Computed values

1. orthorhombic Ca₃YO₄ (calcium yttrium oxide) in Cmmm: r2SCAN meta-GGA lowest of the three principal plasma energies 3.81 eV, principal plasma energy ratio ħω_p,mid/ħω_p,max 0.95, fraction of incident solar radiation absorbed by a flat surface 44 %, visible light transmission (VLT) at 10 nm film thickness 95 %, LSPR quality factor −ε′/ε″ (λ = 633 nm) 1.60, optical reflectance for 633 nm light 58 %
2. Mg3Hf5N8 in R-3m: r2SCAN meta-GGA lowest of the three principal plasma energies 4.70 eV, principal plasma energy ratio ħω_p,mid/ħω_p,max 1, fraction of incident solar radiation absorbed by a flat surface 52 %, visible light transmission (VLT) at 10 nm film thickness 93 %, LSPR quality factor −ε′/ε″ (λ = 633 nm) 0.00, optical reflectance for 633 nm light 12 %